Simulation summary

Compound, Space group, Functional, Rise of pressure for each kelvin at fixed volume and 300 K by a learned potential [MPa/K]
OsAcPO, P4/nmm, PET-MAD, 2.67
TcAlSi (technetium aluminum silicide), P4/nmm, PET-OMAD, 4.30
Zr-Au-Ga compound ZrAuGa, F-43m, PET-OMAD, 3.12
barium diuranate, I4_1/amd, PET-OMat, 2.76
Li2Ni5ZnAl2, R3m, PET-OMat, 5.31
Ni3ZnN, Pm-3m, PET-OMAD, 6.47
Dy2Ga2As, R-3m, PET-OMat, 2.57
Na2AgP (sodium silver phosphide), Cmcm, PET-OMAD, 2.19
Zr-Nb compound ZrNb, P4/nmm, PET-OMAD, 2.80
NbIrSn, F-43m, PET-OMAD, 3.03
Zr-Ir-Sn compound ZrIrSn, F-43m, PET-OMAD, 3.33
Ba-Rh-In compound Ba3Rh5In, P-3m1, PET-OMAD, 5.42
dihafnium nitride, P-3m1, PET-OMAD, 3.52
LaB6, Pm-3m, PET-MAD, 3.43
beta-magnesium silicide, -, PET-OMAD, 2.51
Ca-Mg compound Ca3Mg, Pm-3m, PET-OMAD, 1.53
Ag3Ca3Sb2P, P-62m, PET-OMAD, 4.00
LiCuIn2S4, I-4, PET-OMAD, 1.17